BaCa$_{4}$Rh$_{2}$ intermetallic (space group Ima2) by r2SCAN meta-GGA => volume 32 Å³/atom
hafnium titanium bismuth arsenide (HfTiBiAs) (space group P-6m2) by r2SCAN meta-GGA => reflectance at 450 nm 52 %, reflectance at 550 nm 47 %, reflectance at 633 nm 47 %, reflectance at 650 nm 46 %
AgCuZnSiTe$_{4}$ (space group I-4), Mg$_\text{Cu}$ defect, at the defect's most favorable μ limit by r2SCAN+rVV10 with HSE06 band edges (remark: further charges may be stable) => formation energy at the VBM for charge state +1 0.40 eV, formation energy at the VBM for charge state 0 1.36 eV
Ga$_{2}$B$_{2}$As$_{3}$Sb (space group R3m) by r2SCAN meta-GGA => lowest ω$_{opt}$(Γ) (< 0 if imaginary) 57.05 cm^-1
yttrium tantalum oxide (Y$_{3}$TaO$_{7}$) (space group P-1) by r2SCAN meta-GGA => E$_{hull}$ 0.0 meV atom⁻¹, cohesive energy (E$_{coh}$) 7.37 eV per atom, ρ$_{calc}$ 6.37 g/cm³, energy of formation including the spin-orbit interaction -3.716 eV per atom
Zr$_{2}$RuZn intermetallic (space group P4/mmm) by r2SCAN meta-GGA => lowest ω$_{opt}$(Γ) (< 0 if imaginary) 112.8 cm^-1
rutile cobaltous fluoride by r2SCAN+U => E$_{hull}$ 0.0 meV atom⁻¹, ρ$_{calc}$ 4.59 g/cm³ [experiment: density 4.46 g/cm³ (tetragonal)]
EuPdAt$_{4}$O$_{12}$ (space group C2) by r2SCAN meta-GGA => Eu 5d contribution to N(E$_{F}$) in states per eV per Eu atom 0.033, Eu 4f contribution to N(E$_{F}$) in states per eV per Eu atom 4.42, Pd 4d contribution to N(E$_{F}$) in states per eV per Pd atom 0.043, At 6p contribution to N(E$_{F}$) in states per eV per At atom 0.17, O 2p contribution to N(E$_{F}$) in states per eV per O atom 0.032
cadmium beryllium telluride (Cd$_{3}$BeTe$_{4}$) (space group I-42m) by HSE06 hybrid DFT => volume 32 Å³/atom
niobium chromium silicide (NbCrSi) (space group P-62m), (11-21) slab, CrSi-terminated, with Nb beneath by r2SCAN meta-GGA => electron work function 4.5 eV
titanium tin sulfide (TiSnS$_{4}$) (space group P-4m2) by GW (G0W0@PBEsol) => calculated band gap 1.4 eV
CaTiPt$_{2}$In intermetallic (space group I-4m2) by PET-MAD-S 1.6 (machine-learned potential) => lowest ω$_{opt}$(Γ) (< 0 if imaginary) 79.17 cm^-1
InGa$_{2}$Sb$_{2}$As (space group Imm2) by TASK => average electron effective mass 0.04 m_e
zirconium sulfide (Zr$_{2}$S) (space group Pnnm), (110) slab, S-terminated, with Zr beneath by r2SCAN meta-GGA => electron work function 3.4 eV
ordered CsBr$_{0.4}$Cl$_{0.6}$ (space group C2/m) by r2SCAN + spin-orbit coupling => VB spin splitting 0.00 meV, α (VB spin splitting) 0.00 eV Å, spin-orbit-induced spin splitting in the conduction band 0.00 meV, spin-splitting parameter α of the conduction band 0.00 eV Å
LuFeC (space group P42/mmc), element: C, hole: whole by r2SCAN, with a whole hole (remark: may be 1 to 2 eV off in a magnet with no gap) => energy of the first inflection in the carbon K-edge XANES in the full core-hole (FCH) approximation 283.0 eV, photon energy of the first C K-edge NEXAFS peak (FCH) 283.6 eV, C K-edge XANES main peak position with a full core hole 287.3 eV
barium nickel zinc chloride (BaNiZnCl$_{6}$) (space group P312) by TASK => largest single-site spin moment (m$_{max}$) 1.639 μ_B
cesium peroxydisulfate (space group P2$_{1}$/c) by r2SCAN meta-GGA => r2SCAN E$_{g}$ w/o SOC 4.58 eV
CaGeSeO$_{6}$ (space group P-31c) by r2SCAN + spin-orbit coupling => VB spin splitting 0.00 meV, α (VB spin splitting) 0.00 eV Å, spin-orbit-induced spin splitting in the conduction band 0.00 meV, spin-splitting parameter α of the conduction band 0.00 eV Å
sodium metaphosphate (space group P-1) by r2SCAN meta-GGA => hole effective mass m$_{h}$* at 16° to the [111] axis 10 m_e, hole effective mass m$_{h}$* at 9° to the [10−1] axis 15 m_e
Cr$_{0.25}$Ta$_{0.75}$B$_{2}$ (space group P6/mmm), configurationally random alloy by r2SCAN meta-GGA => ΔE$_{f}$ -0.6 eV per atom
P2S7 (space group P21/c), N on S's site, site 4e at 0.03 0.65 0.82 by HSE06 hybrid DFT => (1+/1−) charge transition level above the VBM 0.99 eV, (1+/1−) charge transition level below the CBM 1.98 eV
titanium manganese nitride (Ti$_{4}$MnN$_{2}$) (space group Cmcm) by r2SCAN meta-GGA => modulus of the nitrogen nuclear quadrupole coupling e²Qq/h 0.146 MHz, highest ν$_{NQR}$(N) 0.142 MHz
Cs$_{2}$NiTeO$_{6}$ (space group P-3m1), at 12 GPa by DD-RSH-CAM => calculated band gap 4.8 eV